## ZnAu2Ag (P4/mmm)
DFT-r2SCAN results
remark: metallic, and in good metals electrons carry most of the heat
electron thermal conductivity ke at 300 K (WF law): 140 W/(m·K)
ratio of bulk to shear moduli (K/G): 5.44
longitudinal elastic wave velocity (vl): 3.36 km s⁻¹
transverse speed of sound: 1.29 km s⁻¹
mean acoustic wave velocity: 1.47 km s⁻¹
Debye temperature: 171 K
minimum phonon thermal conductivity: 0.51 W/(m·K)

## Sr2Pd2In (C2/c), at 300 K
DFT-r2SCAN results
remark: metallic, and in good metals electrons carry most of the heat; the lattice part leaves out scattering by electrons, so may be too high
electron thermal conductivity ke at 300 K (WF law): 27 W/(m·K)
phononic part of the thermal conductivity for heat flow along the crystallographic a axis: 2.2 W/(m·K)
κ_lat (b axis): 1.7 W/(m·K)
lattice thermal conductivity along [001]: 2.4 W/(m·K)